Calculations on Tl₅Np₂Cl₁₂ in P1, no. 1 with r2SCAN+U yield an other spins edge below the valence band top of 0.18 eV and an other spins edge above the conduction band bottom of 0.91 eV. Calculations on Gd2GeO5 in Pnma with r2SCAN yield an other spins edge below the valence band top of 0.06 eV and an other spins edge above the conduction band bottom of 0.02 eV. With r2SCAN+rVV10, we obtain for Cs₃La₂CeSe₆ in C2/m, no. 12 an other spins edge below the valence band top of 1.52 eV and an other spins edge above the conduction band bottom of 0.04 eV. With r2SCAN, we obtain for Ac₆TcO₁₂ in R-3, no. 148 an other spins edge below the valence band top of 1.28 eV and an other spins edge above the conduction band bottom of 0.40 eV. With r2SCAN+U, we obtain for CoFe(PO₄)₂ in P1, no. 1 an other spins edge below the valence band top of 0.01 eV and an other spins edge above the conduction band bottom of 0.16 eV. Calculations on CaMg₂VF₈ in Cmmm, no. 65 with r2SCAN+U yield an other spins edge below the valence band top of 4.81 eV and an other spins edge above the conduction band bottom of 0.21 eV. Calculations on CrSn₂F₁₁ in Iba2, no. 45 with r2SCAN+U yield an other spins edge below the valence band top of 1.21 eV and an other spins edge above the conduction band bottom of 0.96 eV.